* Mo₃InLiO₈ (P3m1), Mo-on-In antisite (MoIn), in the growth that favours it most: r2SCAN with HSE06 band edges (remark: further charges may be stable) formation energy with Fermi level at valence band top (charge +2) -1.82 eV, formation energy with Fermi level at valence band top (charge +1) -1.15 eV, formation energy with Fermi level at valence band top (charge 0) -0.04 eV
* PtRb₂Cl₆ (Fm3̄m), substitutional F on the Cl site (FCl), in the growth that favours it most: r2SCAN+rVV10 with HSE06 band edges formation energy with Fermi level at valence band top (charge 0) 0.20 eV
* ScLu₃O₆ (R3̄), Sc self-interstitial (Scᵢ), in the growth that favours it most: r2SCAN with HSE06 band edges formation energy with Fermi level at valence band top (charge -3) 22.48 eV
* Rb₂S₂ (P6̄2m), substitutional As on the S site (AsS), site 4h at 1/3 2/3 0.18, in the growth that favours it most: r2SCAN+rVV10 with HSE06 band edges formation energy with Fermi level at valence band top (charge +1) 1.57 eV, formation energy with Fermi level at valence band top (charge 0) 2.24 eV, formation energy with Fermi level at valence band top (charge -1) 4.29 eV
* W₂CuBiO₈ (P1̄), Bi vacancy (VBi), in the growth that favours it most: r2SCAN with HSE06 band edges (remark: further charges may be stable) formation energy with Fermi level at valence band top (charge -2) 2.52 eV, formation energy with Fermi level at valence band top (charge -3) 3.11 eV
* ordered CdTe₀.₂₅Se₀.₇₅ (Pmm2), Te-on-Cd antisite (TeCd), site 1a at 0 0 0, in the growth that favours it most: r2SCAN+rVV10 with HSE06 band edges formation energy with Fermi level at valence band top (charge +2) 0.80 eV, formation energy with Fermi level at valence band top (charge +1) 1.04 eV, formation energy with Fermi level at valence band top (charge 0) 1.64 eV, formation energy with Fermi level at valence band top (charge -1) 3.08 eV, formation energy with Fermi level at valence band top (charge -2) 4.59 eV
* orthorhombic YF₃, substitutional Ti on the Y site (TiY), in the growth that favours it most: r2SCAN with HSE06 band edges (remark: further charges may be stable) formation energy with Fermi level at valence band top (charge +1) -3.62 eV, formation energy with Fermi level at valence band top (charge -1) 8.08 eV, formation energy with Fermi level at valence band top (charge -2) 17.87 eV, formation energy with Fermi level at valence band top (charge -3) 27.68 eV
* Al₇BN₈ (Cm), interstitial H atom (Hᵢ), in the growth that favours it most: r2SCAN with HSE06 band edges formation energy with Fermi level at valence band top (charge -1) 5.09 eV